Simulation summary

PBE predicts that fcc gold ((001)-plane biaxial strain: -2%) (remark: doubtful) has an energy relative to the unstrained structure of 3.441 meV/atom.

PET-OMat-S (machine-learned potential) predicts that Ag3Cu3N2 (space group P-4m2) (+1.5% uniaxial strain along [110]) has an energy relative to the unstrained structure of 0.485 meV/atom and a uniaxial normal stress (compression negative) of 0.615 GPa.

PBEsol predicts that zinc-blende gallium arsenide (+3% uniaxial deformation along [001], cell otherwise fixed) has an energy relative to the unstrained structure of 6.839 meV/atom and a uniaxial normal stress (compression negative) of 3.180 GPa.

PBEsol gives tetragonal Ti2Ag (space group I4/mmm, #139) (ε_biax = +3% in the (001) plane, all other strains zero) (remark: doubtful) an energy relative to the unstrained structure of 21.59 meV/atom.

PBE+D3(BJ) predicts that ZnO (space group F-43m) (+2% uniaxial strain along [001]) has an energy relative to the unstrained structure of 1.009 meV/atom and a uniaxial normal stress (compression negative) of 1.318 GPa.

PBEsol gives trigonal Zn2SSe (space group P3m1, #156) ((0001)-plane biaxial strain: +1.2%) an energy relative to the unstrained structure of 2.338 meV/atom and an average of the two in-plane principal stresses (tension taken as positive) of 1.645 GPa.

PET-OMAD-S (machine-learned potential) predicts that trigonal WMoAl10 (space group P312, #149) ((0001)-plane biaxial strain: +2%) has an energy relative to the unstrained structure of 9.194 meV/atom and an average of the two in-plane principal stresses (tension taken as positive) of 4.631 GPa.

PBEsol predicts that alpha-quartz silica (space group P3121, #152) ([0001] axis strained uniaxially by +3.6%) has an energy relative to the unstrained structure of 3.961 meV/atom and a uniaxial normal stress (compression negative) of 3.050 GPa.

GFN1-xTB (tight binding) predicts that tetragonal Si3Sn (space group P-4m2, #115) ((001)-plane biaxial strain: -0.8%) has an energy relative to the unstrained structure of 0.977 meV/atom and an average of the two in-plane principal stresses (tension taken as positive) of -0.826 GPa.

PET-OMat-S (machine-learned potential) gives Zn3Si2GeN6 (space group P31m) (-0.8% uniaxial strain along [11-20]) an energy relative to the unstrained structure of 0.539 meV/atom and a uniaxial normal stress (compression negative) of -1.909 GPa.

PET-OMAD-S (machine-learned potential) predicts that face-centered cubic titanium ((111)-plane biaxial strain: +0.8%) has an energy relative to the unstrained structure of 1.173 meV/atom and an average of the two in-plane principal stresses (tension taken as positive) of 1.379 GPa.

PET-OMat-S (machine-learned potential) gives trigonal ZnSiN2 (zinc silicon nitride) (space group P3m1, #156) (ε_biax = +2% in the (0001) plane, all other strains zero) an energy relative to the unstrained structure of 10.29 meV/atom and an average of the two in-plane principal stresses (tension taken as positive) of 7.357 GPa.

rev-vdW-DF2 predicts that zinc-blende InP (space group F-43m) (+3% uniaxial strain along [001]) has an energy relative to the unstrained structure of 4.016 meV/atom and a uniaxial normal stress (compression negative) of 1.680 GPa.

GFN1-xTB (tight binding) predicts that trigonal InGaP2 (space group P3m1, #156) ([0001] axis strained uniaxially by +3.6%) has an energy relative to the unstrained structure of 11.97 meV/atom and a uniaxial normal stress (compression negative) of 4.398 GPa.

r2SCAN+rVV10 gives graphite (carbon) (space group P63/mmc, #194) (shear strain of +3% between the [1-100] and [11-20] directions) an energy relative to the unstrained structure of 10.39 meV/atom and a shear stress σs of 13.27 GPa.

MEAM (force field) predicts that B2 PdCu (space group Pm-3m, #221) ([110] axis strained uniaxially by +2%) has an energy relative to the unstrained structure of 1.169 meV/atom and a uniaxial normal stress (compression negative) of 1.610 GPa.